Q: What does DFT (r2SCAN) give for CuAl$_5$Se$_8$ (No. 5)?
A: The piezoelectric stress coefficient e$_{33}$ maximized over crystal orientation is 0.09 C/m², the longitudinal piezoelectric d constant maximised over direction is 1.2 pC/N, the maximum shear piezoelectric response d$_{shear}$ is 2.2 pC/N, the hydrostatic d coefficient magnitude is 0.2 pC/N, the highest longitudinal piezoelectric coefficient g is 15.6 mV m/N and the largest electromechanical coupling k_t² is 0.1 %.

Q: What does DFT (r2SCAN) give for Sc2TeO6 (P321)?
A: The piezoelectric stress coefficient e$_{33}$ maximized over crystal orientation is 0.17 C/m², the longitudinal piezoelectric d constant maximised over direction is 1.1 pC/N, the maximum shear piezoelectric response d$_{shear}$ is 2.2 pC/N, the hydrostatic d coefficient magnitude is 0.0 pC/N, the highest longitudinal piezoelectric coefficient g is 8.2 mV m/N and the largest electromechanical coupling k_t² is 0.1 %.

Task: estimate the DFT (r2SCAN) result for CdAl$_4$As$_4$S (No. 160).
Answer: piezoelectric stress coefficient e$_{33}$ maximized over crystal orientation 0.12 C/m², longitudinal piezoelectric d constant maximised over direction 0.8 pC/N, maximum shear piezoelectric response d$_{shear}$ 1.0 pC/N, hydrostatic d coefficient magnitude 0.7 pC/N, highest longitudinal piezoelectric coefficient g 9.2 mV m/N and largest electromechanical coupling k_t² 0.1 %

Task: estimate the r²SCAN+rVV10 and r²SCAN result for Cd4ZnTe5 (R3m).
Answer: piezoelectric stress coefficient e$_{33}$ maximized over crystal orientation 0.07 C/m², longitudinal piezoelectric d constant maximised over direction 1.7 pC/N, maximum shear piezoelectric response d$_{shear}$ 3.0 pC/N, hydrostatic d coefficient magnitude 0.2 pC/N, highest longitudinal piezoelectric coefficient g 18.7 mV m/N and largest electromechanical coupling k_t² 0.1 %